rhombohedral Y₃HfAl₈ in R3m, no. 160
functional: r2SCAN
unit cell volume (hexagonal axes): 697.0 Å³
number of atoms in the cell: 36

tetragonal LaAgGa₂Al in I4̄m2, no. 119
functional: r2SCAN
unit cell volume (10 atoms): 204.6 Å³

orthorhombic Mg₂ZnS₂Se in Cmc2₁, no. 36
functional: PET-MAD-S 1.6+D3(BJ) (machine-learned potential)
unit cell volume (24 atoms): 537.5 Å³

rhombohedral Y₈GaP₃Te₄ in R3̄m, no. 166
functional: r2SCAN+rVV10
unit cell volume (hexagonal axes, 48 atoms): 1256 Å³
volume per atom: 26.17 Å³

Hg16ZnBe15Te32 in I-4
functional: HSEsol
unit cell volume: 3498 Å³
number of atoms in the cell: 128
volume per atom: 27.33 Å³

SnGe4Pb7 in P3m1
functional: HSE06
unit cell volume (12 atoms): 339.1 Å³

monoclinic Pt₄TlAs₄P₂ in C2/c, no. 15
functional: r2SCAN
unit cell volume (Z = 4): 825.4 Å³
volume per atom: 18.76 Å³

tetragonal Sc₂ZrIr₃ in P4/mmm, no. 123
functional: r2SCAN
unit cell volume: 102.1 Å³
number of formula units Z: 1

Ti3Cu5Al2 in P4/mmm
functional: r2SCAN
unit cell volume: 136.6 Å³
number of formula units Z: 1
volume per atom: 13.66 Å³

orthorhombic TiMn₃RuP₄ in Pmc2₁, no. 26
functional: r2SCAN+rVV10
unit cell volume (Z = 8): 1044 Å³

orthorhombic ZnBe₂S₃ in Cmc2₁, no. 36
functional: HSE06
unit cell volume (24 atoms): 383.5 Å³
volume per atom: 15.98 Å³

orthorhombic LiZn₇Ag₆ in Amm2, no. 38
functional: r2SCAN
unit cell volume (Z = 2): 426.5 Å³
volume per atom: 15.23 Å³

orthorhombic CaCd in Pnma, no. 62
functional: LDA
remark: doubtful: it relaxed to a cell whose proportions differ from the given one's by over 8%
unit cell volume (Z = 4): 212.1 Å³

YTlTe2 in I4/mcm
functional: PBEsol
unit cell volume: 517.3 Å³
number of formula units Z: 4

cubic elpasolite cesium sodium yttrium fluoride
functional: PBE
unit cell volume: 778.6 Å³
number of atoms in the cell: 40
volume per atom: 19.47 Å³

tetragonal TaHf₆ in I4/mmm, no. 139
functional: r2SCAN
unit cell volume: 305.5 Å³
number of atoms in the cell: 14

trigonal Cs₄SnPb₃Sb₄ in P3m1, no. 156
functional: r2SCAN
unit cell volume (12 atoms): 515.8 Å³
volume per atom: 42.98 Å³

orthorhombic PtCu₄ in Immm, no. 71
functional: PBEsol
unit cell volume: 121.8 Å³
number of atoms in the cell: 10

tetragonal ScHf₄N₄ in I4/m, no. 87
functional: PET-OMat-S (machine-learned potential)
unit cell volume (Z = 2): 233.9 Å³
volume per atom: 13.00 Å³

tetragonal Au₂Sn in I4/mmm, no. 139
functional: AM05
unit cell volume: 115.4 Å³
number of atoms in the cell: 6
volume per atom: 19.24 Å³

AuCuIn2Te4 in I-4
functional: r2SCAN
unit cell volume (Z = 2): 508.5 Å³

orthorhombic Ca₂Ir₂GaAl in Ibam, no. 72
functional: r2SCAN
unit cell volume: 486.5 Å³
number of formula units Z: 4

monoclinic ScGeSbTe₄ in Cm, no. 8
functional: rev-vdW-DF2
unit cell volume: 417.1 Å³
number of atoms in the cell: 14

Y2Sc3Ru4 in I4/mmm
functional: r2SCAN
unit cell volume (18 atoms): 342.2 Å³